Compound; Symmetry; Case; Functional; Result
BaPdZn2; R-3m; in the BaCuZn2 lattice; DFT-r2SCAN; "basal-plane ρλ 11.56 10⁻¹⁶ Ω m²; ρλ along the c-axis 28.11 10⁻¹⁶ Ω m²"
ScHfN; P3m1; -; DFT-r2SCAN; "basal-plane ρλ 12.43 10⁻¹⁶ Ω m²; ρλ along the c-axis 23.30 10⁻¹⁶ Ω m²"
LaTiPt2Ge2; P-3m1; -; DFT-PBEsol; "basal-plane ρλ 23.08 10⁻¹⁶ Ω m²; ρλ along the c-axis 14.26 10⁻¹⁶ Ω m²; Poisson's ratio ν_H in the Hill approximation 0.325; longitudinal sound velocity v_l (polycrystalline) 4.371 km/s; transverse elastic wave velocity in the polycrystal 2.227 km/s; Debye temperature from elastic constants 280.0 K"
Ca2NiPtN; P4/mmm; -; DFT-PBEsol; "basal-plane ρλ 99.15 10⁻¹⁶ Ω m²; ρλ along the c-axis 7.154 10⁻¹⁶ Ω m²; Poisson's ratio ν_H in the Hill approximation 0.275; longitudinal sound velocity v_l (polycrystalline) 4.886 km/s; transverse elastic wave velocity in the polycrystal 2.721 km/s; Debye temperature from elastic constants 351.6 K"